Zr₂Ni₃CuIn₂ [P3m1] | r2SCAN meta-GGA | bulk modulus: 143 GPa
IrTe₃ [Im-3] | r²SCAN+rVV10 | bulk modulus: 84 GPa
NiAl₂TiO₆ [R3] | r²SCAN+U | bulk modulus: 231 GPa
TaWIr₁₀ [C2/m] | SevenNet-0 (machine-learned potential) | bulk modulus: 327 GPa
La₂SbN [Pnma] | r²SCAN+rVV10 | bulk modulus: 44 GPa
InGa₅BP₇ [R3m] | PET-OMAD-S (machine-learned potential) | bulk modulus: 81 GPa
Ca3Pd2P3 [Cmcm] | r2SCAN meta-GGA | bulk modulus: 73 GPa
Ca₂RuO₄ [Pbca] | r2SCAN meta-GGA | bulk modulus: 138 GPa
NaAgCdSeS [P3m1], superlattice with a 1 + 1 repeat | PET-OMAD-S (machine-learned potential) | bulk modulus: 37 GPa
Sr2Al2Ge2P [C2/m] | r2SCAN meta-GGA | bulk modulus: 50 GPa
Ta₅Ga₂Sn [Fmmm] | r2SCAN meta-GGA | bulk modulus: 190 GPa
Sn₃As₄ [P-43m] | r²SCAN+rVV10 | bulk modulus: 45 GPa
Sr₃Mn₂TaO₉ [P-3m1] | r²SCAN+U | bulk modulus: 175 GPa
Zr₄Al₃C₆ [P6₃/mmc] | r2SCAN meta-GGA | bulk modulus: 209 GPa
V6CrSi [Pm-3] | r2SCAN meta-GGA | bulk modulus: 186 GPa
NbSn₃S₈ [P-3m1] | rVV10 | bulk modulus: 37 GPa
CuPtAl₃ [P2/c], superlattice with a 2 + 2 repeat | GGA-PBEsol | bulk modulus: 137 GPa
Mg2Pd2Ga [Immm] | GGA-PBEsol | bulk modulus: 93 GPa
rock salt RbF [Fm-3m] | revPBE+D3 | bulk modulus: 23 GPa [observed: bulk modulus 26.2 GPa]
olivine-type Na₂BeF₄ | r2SCAN meta-GGA | bulk modulus: 43 GPa
Ca₂Pt₄Si₃Sb [P-4m2] | r2SCAN meta-GGA | bulk modulus: 127 GPa
PdNiIn₃ [P-3m1] | PET-OMat-S (machine-learned potential) | bulk modulus: 88 GPa
Nd₃AgSiSe₇ [P6₃] | r²SCAN+rVV10 | bulk modulus: 64 GPa
SrAu₈Zn₄ [I4/mmm] | r2SCAN meta-GGA | bulk modulus: 112 GPa
Ti₂MoCu [P4/mmm] | EAM (force field) (remark: doubtful: it relaxed to a cell whose proportions differ from the given one's by over 8%) | bulk modulus: 134 GPa
Sr₂AuAs [Fm-3m] | r²SCAN+rVV10 | bulk modulus: 49 GPa
MgFePt₂ [Pmmm] | PET-OMat-S (machine-learned potential) | bulk modulus: 163 GPa
NiSnSb [F-43m] | PET-OMat-S (machine-learned potential) | bulk modulus: 78 GPa
LaScPt2Sn2 [P-3m1] | r2SCAN meta-GGA | bulk modulus: 106 GPa
Na₂AgInSe₂ [P-6m2] | GGA-PBEsol | bulk modulus: 34 GPa
Y4SeS2 [R-3m] | r2SCAN meta-GGA | bulk modulus: 77 GPa
MnPo [P4/nmm] | r²SCAN+rVV10 | bulk modulus: 19 GPa